α-HgI2 (space group P42/nmc) / PBE+D3(BJ) / volume of the unit cell (Z = 2) 240.2 Å³ / volume per atom 40.03 Å³
YScInN3 (space group P3m1) / PET-OMat-S (machine-learned potential) / volume of the unit cell 78.44 Å³ / number of atoms in the cell 6
HfZrAu8 (space group P4/m) / PET-OMat-S (machine-learned potential) / cell volume 182.4 Å³ / number of formula units Z 1
SrCO3 (space group Imm2) / SevenNet-0 (machine-learned potential) / volume of the conventional unit cell (10 atoms) 143.5 Å³
C2H8ClN (space group C2/m) / HSE06+D3 / cell volume 450.5 Å³ / number of formula units Z 4
RbCeTe2 (space group R-3m) / r2SCAN+rVV10 / cell volume V (hexagonal axes) 476.9 Å³ / number of formula units Z 3 / volume per atom 39.74 Å³
LiCu3Ga2 (space group P-3m1) / r²SCAN / unit cell volume 76.26 Å³ / number of atoms in the cell 6
orthorhombic SrPbO3 (space group Pnma) / vdW-DF2 / cell volume V (Z = 4) 326.4 Å³
BaAl5 (space group P6/mmm) / r²SCAN / cell volume 130.6 Å³ / number of atoms in the cell 6
La2WO6 (space group Pmn21) / GGA-PBEsol / unit cell volume (Z = 6) 798.3 Å³
LiH (space group Fm-3m) / GGA-PBE / conventional cell volume (8 atoms) 64.90 Å³ / volume per atom 8.113 Å³
In2Al4PSb5 (space group Cm) / MACE-MPA-0 (machine-learned potential) / conventional cell volume 722.7 Å³ / number of formula units Z 2 / volume per atom 30.11 Å³
CoRh2Se2O2 (space group Imma) / PET-OMAD-S (machine-learned potential) / cell volume (Z = 4) 373.8 Å³
Mg2HfV (space group P4/nmm) / r²SCAN / unit cell volume (Z = 12) 969.6 Å³
GdPtAs (space group P63/mmc) / r²SCAN / conventional cell volume 247.4 Å³ / number of atoms in the cell 12
Y2Sc2AlInN6 (space group Cm) / PET-OMat-S (machine-learned potential) / unit-cell volume 298.9 Å³ / number of formula units Z 2
AgTiF6 (space group P21/c) / r2SCAN+U / volume of the conventional unit cell 214.7 Å³ / number of formula units Z 2 / volume per atom 13.42 Å³
NiAuTe4 (space group P2/m) / r2SCAN+rVV10 / unit cell volume 149.4 Å³ / number of formula units Z 1
TiSi3O8 (space group Cmmm) / GGA-PBEsol / unit-cell volume (24 atoms) 203.6 Å³
LaSnSbO6 (space group P-31m) / GGA-PBEsol / cell volume V 259.7 Å³ / number of formula units Z 2 / volume per atom 14.43 Å³
In7Te10 (space group R32) / GGA-PBE / cell volume (hexagonal axes, Z = 6) 3999 Å³
TiRu4Ge3 (space group Pmmm) / r²SCAN / unit cell volume 110.2 Å³ / number of formula units Z 1
Ti3W (space group P63/mmc) / r²SCAN / unit cell volume (Z = 2) 133.8 Å³
Ba2InSbO6 (space group Fm-3m) / r²SCAN / conventional cell volume 570.0 Å³ / number of formula units Z 4
YCoNi2 (space group R3m) / GGA-PBE / cell volume (hexagonal axes) 1034 Å³ / number of atoms in the cell 72
TiV4O12 (space group P213) / r2SCAN+U / unit cell volume (68 atoms) 1070 Å³
Mn3O4 (space group I-42m) / r2SCAN+U / conventional cell volume (Z = 2) 186.3 Å³
BaSiGe (space group P213) / GGA-PBEsol / volume of the unit cell 313.5 Å³ / number of formula units Z 4
AlB7As8 (space group Imm2) / GFN1-xTB (tight binding) (remark: doubtful: it relaxed to a cell whose proportions differ from the given one's by over 8%) / cell volume 532.8 Å³ / number of formula units Z 2 / volume per atom 16.65 Å³
TiTa2Se4 (space group C2/m) / r²SCAN / conventional cell volume (14 atoms) 279.3 Å³ / volume per atom 19.95 Å³
PbZrO3 (space group P4mm) / GGA-PBEsol / volume of the unit cell (Z = 1) 72.12 Å³
Ag2SbGaO4 (space group P-3m1) / HSE / unit cell volume 114.2 Å³ / number of formula units Z 1